SOGGA gives LuPdP (Amm2) a density of states within about 0.4 eV of the Fermi level of 0.378 states/eV per atom.
DFT (r2SCAN) gives alpha-Sr2VO4 (No. 139) a density of 5.27 g/cm³, an energy above competing phases of -8 meV/atom, a cohesive energy of 5.85 eV/atom and a states at Fermi level of 0.26 per eV per atom.
DFT (PBEsol) predicts that CaLa2GeN (P4/mmm) (on the lattice of CaLa2SnN) (remark: without LO-TO splitting) has a highest zone-center phonon frequency of 300 cm-1.
DFT (r2SCAN) gives MnCo3Pt2Ni2 (P-4m2) (at 12 GPa) a calculated band gap of 0.00 eV.